Simulation summary

- KDy(CO3)2 (C2/c), (001) surface, ending in O over O and O, from the bulk band edges: HSE06 hybrid DFT (remark: 4f levels left out) E<sub>vac</sub> − E<sub>CBM</sub> 1.6 eV
- RaSrAl<sub>4</sub>O<sub>8</sub> (#44): r2SCAN meta-GGA Ra-site V<sub>zz</sub> -24.4 ×10²¹ V/m², asymmetry parameter of the electric field gradient at Ra 0.50, Sr-site V<sub>zz</sub> -5.02 ×10²¹ V/m², asymmetry parameter of the electric field gradient at Sr 0.76, modulus of the strontium nuclear quadrupole coupling e²Qq/h 37.0 MHz, Sr NQR frequency ν<sub>NQR</sub> (highest line) 5.87 MHz
- Ca<sub>2</sub>La<sub>4</sub>CoNi<sub>3</sub> (#8), ε<sub>biax</sub> = +2% in the (001) plane, all other strains zero: HSE12s average DOS within approximately ±0.2 eV of the Fermi level 0.763 states/eV per atom, strain energy E<sub>s</sub> 6.754 meV per atom, average of the two in-plane principal stresses (tension taken as positive) 1.881 GPa
- Ba3LaS4 (Cmmm): r2SCAN+rVV10 La-site V<sub>zz</sub> 2.76 ×10²¹ V/m², asymmetry parameter of the electric field gradient at La 0.50, modulus of the lanthanum nuclear quadrupole coupling e²Qq/h 13.7 MHz, La NQR frequency ν<sub>NQR</sub> (highest line) 2.87 MHz
- MnSbTe (#156): r2SCAN+rVV10 Mn 3d partial density of states at the Fermi level per eV per Mn atom 0.24, Sb 5s partial density of states at the Fermi level per eV per Sb atom 0.027, Sb 5p partial density of states at the Fermi level per eV per Sb atom 0.49, Te 5s partial density of states at the Fermi level per eV per Te atom 0.011, Te 5p partial density of states at the Fermi level per eV per Te atom 0.43
- NaLi<sub>2</sub>PSe<sub>4</sub> (#121): r2SCAN meta-GGA shortest P–Se distance 2.21 angstrom, shortest Li–Se distance 2.56 angstrom, shortest Na–Se distance 3.12 angstrom
- CdSn3As2 (P3m1): r2SCAN+rVV10 volume per atom 31 Å^3/atom
- Zn<sub>2</sub>SnSe<sub>2</sub>S<sub>2</sub> (#5): DFT (PBEsol) directionally averaged hole effective mass (harmonic mean) 0.304 m_e, G<sub>VRH</sub> 22.46 GPa, VRH-averaged elastic modulus E 56.13 GPa, maximum phonon frequency at Γ (simulation cell) 325.1 cm^-1, alloy formation enthalpy from the I-42m parent compounds Zn<sub>2</sub>SnSe<sub>4</sub> and Zn<sub>2</sub>SnS<sub>4</sub> 3.202 meV per atom, Poisson's ratio ν<sub>H</sub> in the Hill approximation 0.250
- Sm<sub>2</sub>HfN<sub>3</sub>(10-12) (#164): RPBE E<sub>ads</sub>(N) from RPBE 0.35 eV
- ordered Ba<sub>0.25</sub>Sr<sub>0.75</sub>O (#65), neutral V<sub>Ba</sub>, Ba-rich: r2SCAN meta-GGA defect formation energy (no ionic relaxation) 8.48 eV
- PbO/phosphorene vdW heterojunction: r2SCAN+rVV10 with HSE06 band edges (remark: this method failed a lab check: barrier for holes) valence band offset (phosphorene relative to PbO) 0.195 eV
- Ag<sub>8</sub>Zn<sub>3</sub>Al<sub>2</sub> (#12): r2SCAN meta-GGA Al-site V<sub>zz</sub> 1.37 ×10²¹ V/m², asymmetry parameter of the electric field gradient at Al 0.74, modulus of the aluminum nuclear quadrupole coupling e²Qq/h 4.85 MHz, Al NQR frequency ν<sub>NQR</sub> (highest line) 1.34 MHz